* monoclinic MoMgSe4 in C2/c, No. 15, +3% equibiaxial strain in (010): rVV10 softest optical mode frequency at q = 0 (negative if unstable) -37.18 cm^-1
* rhombohedral Hf3Si3N8 in R-3m, No. 166: r2SCAN softest optical mode frequency at q = 0 (negative if unstable) 121.5 cm^-1
* trigonal ordered HgSe0.5Te0.5 in P3m1, No. 156, same cell size and shape as Cd2SeTe: PBEsol softest optical mode frequency at q = 0 (negative if unstable) 14.47 cm^-1
* rhombohedral CuCaF6 in R-3, No. 148: SevenNet-l3i5 (machine-learned potential) softest optical mode frequency at q = 0 (negative if unstable) 96.28 cm^-1
* tetragonal CuTa in P4/nmm, No. 129: PET-OMat-S (machine-learned potential) softest optical mode frequency at q = 0 (negative if unstable) 101.8 cm^-1
* rhombohedral Mg2SrTeO6 in R-3, No. 148, at p = 7.5 GPa: r2SCAN+D4 softest optical mode frequency at q = 0 (negative if unstable) 102.4 cm^-1, direction-averaged optical dielectric constant 3.168, long-wavelength refractive index n_∞ averaged over polarisation directions 1.780, n_e − n_o 0.039
* ferroelectric LiNbO3 in R3c, -0.5% biaxial strain in the (0001) plane: PBEsol softest optical mode frequency at q = 0 (negative if unstable) 151.4 cm^-1, average lattice thermal conductivity at 300 K 4.510 W/mK, κ_lat ⊥ c at 300 K 4.105 W/mK, lattice thermal conductivity κ_L along c at 300 K 5.319 W/mK, average lattice thermal conductivity of the isotopically pure crystal at 300 K 4.518 W/mK; vs measured: unstrained LiNbO3 (R3c): thermal conductivity = 4.6 W/(m K), thermal conductivity = 4.5 W/(m K) (single crystal, in the basal plane, 300 K), thermal conductivity = 4.4 W/(m K) (single crystal, along c, 300 K)
* tetragonal ZnBeMg2Se4 in I-42m, No. 121: PBEsol softest optical mode frequency at q = 0 (negative if unstable) 76.61 cm^-1, direction-averaged optical dielectric constant 5.760, long-wavelength refractive index n_∞ averaged over polarisation directions 2.400, n_e − n_o -0.046